Calculated properties

hybrid DFT (HSE06) gives a (20-1)-oriented lithium hexatitanate surface in C2/m, no. 12 (top layer Li (out of LiO), then O, O (out of LiO) and Ti, from the bulk band edges) a surface electron affinity (EA) of 2.35 eV.
r2SCAN+rVV10 predicts that a (10-1)-oriented silver cyanate surface in P21/m, no. 11 (top layer O, then C, from the bulk band edges) has a surface electron affinity (EA) of 2.71 eV.
vdW-DF2 gives a nanosheet of NiC4N2H8O4 in C2/m, no. 12 (2 layers) a surface electron affinity (EA) of 3.87 eV.
DFT (PBEsol) predicts that a (100)-oriented Al1 Po2 Tl1 surface in I4/mcm, no. 140 (8.6 Å film) has a surface electron affinity (EA) of 4.51 eV.
DFT (PBEsol) gives a (001)-oriented orthorhombic perovskite NaCoF3 surface (10.7 Å film) (remark: not the ground state) a surface electron affinity (EA) of 4.39 eV.
DFT (r2SCAN) gives a (100)-oriented ordered Mg0.5Zn0.5S surface in Pna21, no. 33 (top layer MgZnS2, then MgZnS2, from the bulk band edges) a surface electron affinity (EA) of 3.07 eV.
DFT (r2SCAN) gives the (01-12) surface of Ba3Sc4O9 in R-3 (ending in O over Ba, from the bulk band edges) a surface electron affinity (EA) of 0.39 eV.
hybrid DFT (HSE06) gives a (001)-oriented Ba1 Fe2 O14 P4 surface in P-1, no. 2 (top layer O, then PO, from the bulk band edges) a surface electron affinity (EA) of 6.74 eV.